Simulation summary

Q: What does r2SCAN+rVV10 give for the Tl(0001)–Ta2O5(100) (B-type pentoxide structure) interface (remark: this method failed a lab check: a work of adhesion's change between two substrates)?
A: The work of separation W_sep is 0.47 J m-2, the min(W_sep, 2γ_metal) is 0.47 J m-2 and the contact angle θ is 89 deg.

Task: estimate the r2SCAN+rVV10 result for HfNBr on phosphorene.
Answer: interlayer adhesion energy 15.49 meV Å⁻², d_int 3.516 angstrom and interfacial dipole step ΔV -0.104 eV

Task: estimate the PET-OMAD-S (machine-learned potential) result for Ta2RuAl3 (R-3m, #166).
Answer: lowest q = 0 optical phonon frequency ν_opt (minus sign if imaginary) 84.85 cm^-1

Task: estimate the r²SCAN result for cubic Laves phase CeNi2.
Answer: density of states at the Fermi level 1.44 per eV per atom

Q: What does r²SCAN give for Y4Rh7Ga6 (Im-3m, #229)?
A: The bulk modulus B is 129 GPa.

Task: estimate the GGA-PBEsol result for a (010) film of BaSi2 (about 8 Å thick, with Sr for the outermost Ba).
Answer: mean density of states in a window of roughly ±0.2 eV centred on EF 0.533 states/eV per atom

Task: estimate the r2SCAN+U+rVV10 result for CrF4 (P2_1/c, #14).
Answer: bulk modulus B 36 GPa

Task: estimate the HSE result for Sb4Te3Se3 (Cm, #8).
Answer: calculated monolayer band gap 0.99 eV

Q: What does SG4 give for Al5Ge (Cmmm) (remark: without LO-TO splitting)?
A: The highest optical phonon frequency at Γ is 314 cm^-1.

Q: What does PBEsol+DMFT give for GaCoF6 (R-3, #148) (-1.5% axial strain in the [0001] direction)?
A: The largest local d moment surviving at long times in the paramagnet is 3.818 Bohr magnetons and the max. instantaneous d moment is 3.840 Bohr magnetons.

Q: What does r²SCAN give for the (111) surface of LiCu2Si (Fm-3m) (ending in Li over Cu and, on the other side, ending in Cu over Si)?
A: The average surface energy is 1.07 J m-2 and the mean surface stress (fxx + fyy)/2 (tension positive) is 0.5 N/m.

Task: estimate the r²SCAN result for PdCuGa5 (C2/c).
Answer: ε1 at 633 nm -18 and ε″(633 nm) 34

Task: estimate the r²SCAN result for CaMg3Nb5 (P4mm, #99).
Answer: formation energy from the elements 0.03 eV/atom

Task: estimate the r2SCAN+rVV10 result for NH4TlCl3 (P1, #1).
Answer: N–H nearest-neighbor distance 1.03 angstrom, H–Cl nearest-neighbor distance 2.23 angstrom and Tl–Cl nearest-neighbor distance 2.51 angstrom

Task: estimate the r²SCAN result for Pd15CuBi4 (P4/mmm).
Answer: imaginary part of the interband dielectric function at 3 eV 12 and imaginary part of the interband dielectric function at 5 eV 6.8

Q: What does r²SCAN give for Nb3WMo2 (Imma, #74)?
A: The perceptual lightness L* is 79, the CIELAB a* is 2, the CIELAB b* (+ yellow, − blue) is -2 and the C* (CIELAB color) is 3.

Q: What does r2SCAN+rVV10 with HSE06 band edges give for S vacancy in KLaSiS4 (P21/m) (site 4f at 0.5 0.0 0.23, in the growth that favours it most) (remark: further charges may be stable; The perfect crystal gains by a distortion that a defect or a carrier set off in another calculation, so it is probably unstable at 0 K, and these numbers are for the undistorted form)?
A: The E_form at the VBM (q = +2) is -1.96 eV, the E_form at the VBM (q = +1) is -0.13 eV and the E_form at the VBM (q = 0) is 1.35 eV.

Task: estimate the r²SCAN result for ZrCo5Ga7 (Imm2, #44).
Answer: density of states at the Fermi level 0.48 per eV per atom

Task: estimate the r2SCAN+rVV10 with HSE06 band edges result for Li on Mg's site in MgIn2SnAs4 (I-42m) (in the growth that favours it most).
Answer: E_form at the VBM (q = 0) 1.04 eV and E_form at the VBM (q = -1) 1.07 eV

Task: estimate the r2SCAN+rVV10 result for KLi2Bi3Se6 (C2/m, #12).
Answer: magnitude of CQ(Li) 0.053 MHz and highest zero-field quadrupole resonance frequency of the Li nuclei 0.028 MHz

Task: estimate the r2SCAN+rVV10 result for Zr3CTe (Pnma).
Answer: net magnetic moment μ 0.00 μ_B/atom

Q: What does r2SCAN+rVV10 give for Ga2Br2Cl (P-1, #2)?
A: The avg. Bader charge (Ga) is 0.83 e, the avg. Bader charge (Br) is -0.53 e and the avg. Bader charge (Cl) is -0.59 e.

Q: What does r²SCAN give for ZrCuZn (P-6m2)?
A: The Zr 4d partial density of states at the Fermi level per eV per Zr atom is 1.10, the Cu 3d partial density of states at the Fermi level per eV per Cu atom is 0.13 and the Zn 3d partial density of states at the Fermi level per eV per Zn atom is 0.018.

Task: estimate the r2SCAN+rVV10 result for C16H13Cl (P-1).
Answer: mh* at 4° from [11−1] 10 m₀, mh* at 22° from [1−10] 20 m₀ and mh* at 16° from [101] 35 m₀